Computed values

Cu$_{2}$InTe$_{2}$S in Cc was studied in r2SCAN+rVV10, where its stiffness matrix element C$_{46}$ equals -6.0 GPa. Within r2SCAN+rVV10, C$_{10}$H$_{20}$CuN$_{2}$O$_{4}$ in P1 is found to have a computed min. direct gap of 2.45 eV. Within r²SCAN, Hf$_{2}$GeO$_{6}$ in P2$_{1}$/c is found to have a ρ of 9.12 g/cm^3, an energy above the convex hull of competing phases of 19 meV atom⁻¹ and a cohesive energy E$_{c}$ of 6.87 eV per atom. Sr$_{3}$SbO$_{6}$ in R$\bar{3}$ was studied in r²SCAN, where its B/G ratio equals 3.01, its longitudinal elastic wave velocity (v$_{l}$) equals 5.25 km/s, its shear wave velocity equals 2.52 km/s, its average acoustic velocity equals 2.83 km/s, its T$_{D}$ equals 331 K and its minimum lattice thermal conductivity κ$_{min}$ equals 0.88 W/m·K. Cd$_{31}$SnSe$_{24}$S$_{8}$ in Cm was studied in HSEsol, where its computed electronic band gap equals 1.50 eV. Within r2SCAN+rVV10, the (20$\bar{2}$1) surface plane of LuPt$_{2}$Cu$_{3}$ in P6/mmm is found to have an E$_{surf}$ of 1.98 J/m^2. Within r2SCAN+U, Mg$_{2}$ScWO$_{6}$ in P1 is found to have a volume of 10.9 Å^3/atom. Pt$_{5}$Ag$_{3}$ in C2/m was studied in r²SCAN, where its real part ε$_{1}$ of the complex permittivity for 633 nm light equals -14 and its optical dielectric constant (imaginary part, 633 nm) equals 18. Sc$_{3}$Fe$_{3}$Si$_{2}$B in P$\bar{6}$2m was studied in r²SCAN, where its G equals 79 GPa and its modulus of elasticity in tension equals 191 GPa. NbCrPt$_{14}$ in P$\bar{1}$ was studied in r²SCAN (remark: doubtful), where its volume equals 15.3 Å^3/atom. CsGaH4 in Pnma was studied in HSE06, where its computed min. direct gap equals 5.95 eV and its computed energy gap including spin-orbit interaction equals 5.95 eV. SmTbO$_{2}$Br$_{2}$ in P4mm was studied in r2SCAN+rVV10 shifted to the HSE06 gap, where its refractive index extrapolated to infinite wavelength equals 2.01, its optical dielectric constant equals 4.05, its 589 nm refractive index equals 2.05, its zero-frequency electronic birefringence Δn(0) equals 0.086, its birefringence at 589 nm equals 0.092 and its reciprocal dispersive power equals 37. Within r²SCAN, silicon(IV) oxide in Cc (+1.5% biaxial strain parallel to (001)) (remark: doubtful) is found to have a hole effective mass (harmonic mean over directions) of 2.156 m0. triniobium octachloride in P$\bar{3}$m1 was studied in r2SCAN+rVV10 shifted to the HSE06 gap, where its refractive index at 589 nm (E ⊥ c) equals 2.89 and its refractive index n$_{c}$ at 589 nm equals 2.19. TaHfVN$_{3}$ in P$\bar{6}$ was studied in SevenNet-0 (machine-learned potential), where its elastic modulus C$_{44}$ equals 47.00 GPa, its ν (Hill average) equals 0.396, its polycrystalline longitudinal elastic wave velocity v$_{l}$ equals 5.383 km/s, its isotropic aggregate V$_{S}$ equals 2.230 km/s and its Θ$_{D}$ (elastic) equals 334.2 K. Cd$_{3}$Hg$_{3}$Se$_{2}$Te$_{4}$ in C222 was studied in r²SCAN, where its formation enthalpy equals -0.41 eV per atom.